1. Sb2SeS2 (R-3m): r²SCAN+rVV10 occupation n_5s per Sb atom 1.9, normalized first moment of the occupied Sb 5s projected density of states about the VBM -8.41 eV, occupation n_5p per Sb atom 2.4, occupation n_4p per Se atom 4.6, normalized first moment of the occupied Se 4p projected density of states about the VBM -2.89 eV, occupation n_3p per S atom 4.5
2. Ti12IrIn3 (P4/mmm): r2SCAN occupation n_5p per In atom 2.9, occupied In 5p band centre relative to E_F -2.46 eV
3. C18H14CuN8 (#2): r²SCAN+rVV10 occupation n_3d per Cu atom 9.2, normalized first moment of the occupied Cu 3d projected density of states about the VBM -1.95 eV, occupation n_2p per C atom 2.7, normalized first moment of the occupied C 2p projected density of states about the VBM -4.80 eV, occupation n_2p per N atom 3.8, normalized first moment of the occupied N 2p projected density of states about the VBM -3.82 eV
4. Cu2Te3 (C2/m): r²SCAN+rVV10 occupation n_3d per Cu atom 9.7, occupied Cu 3d band centre relative to E_F -3.11 eV, occupation n_5s per Te atom 1.9, occupied Te 5s band centre relative to E_F -11.62 eV, occupation n_5p per Te atom 4.3, occupied Te 5p band centre relative to E_F -3.43 eV
5. Cs3Sr2UTe6 (#12): r²SCAN+rVV10 occupation n_5p per Cs atom 6.0, normalized first moment of the occupied Cs 5p projected density of states about the VBM -8.18 eV, occupation n_6d per U atom 2.6, occupation n_5f per U atom 2.9, normalized first moment of the occupied U 5f projected density of states about the VBM -0.43 eV, occupation n_5s per Te atom 1.8
6. CoTi3Te6 (R-3): r2SCAN occupation n_3d per Co atom 7.8, occupied Co 3d band centre relative to E_F -2.09 eV, occupation n_3d per Ti atom 2.8, occupied Ti 3d band centre relative to E_F -2.35 eV, occupation n_5s per Te atom 1.8, occupied Te 5s band centre relative to E_F -11.62 eV
7. CHLiO2 (#15): r²SCAN+rVV10 occupation n_1s per H atom 0.8, normalized first moment of the occupied H 1s projected density of states about the VBM -4.73 eV, occupation n_2p per C atom 2.0, normalized first moment of the occupied C 2p projected density of states about the VBM -5.27 eV, occupation n_2p per O atom 4.8, normalized first moment of the occupied O 2p projected density of states about the VBM -2.38 eV
8. Pd9PtAu2 (P4/mmm): r2SCAN occupation n_4d per Pd atom 9.3, occupied Pd 4d band centre relative to E_F -2.41 eV, occupation n_5d per Pt atom 8.9, occupied Pt 5d band centre relative to E_F -2.96 eV, occupation n_5d per Au atom 9.7, occupied Au 5d band centre relative to E_F -4.02 eV